Simulation summary

- Ca-Mg-Pd compound CaMgPd (Pnma, orthorhombic): r²SCAN states at the Fermi level per eV per atom of its element (Ca 3d) 0.35, states at the Fermi level per eV per atom of its element (Pd 4d) 0.089
- barium silver oxide (BaAgO₂) (P4/mmm, tetragonal): r²SCAN states at the Fermi level per eV per atom of its element (Ag 4d) 0.21, states at the Fermi level per eV per atom of its element (Ba 5d) 0.006, states at the Fermi level per eV per atom of its element (O 2p) 0.15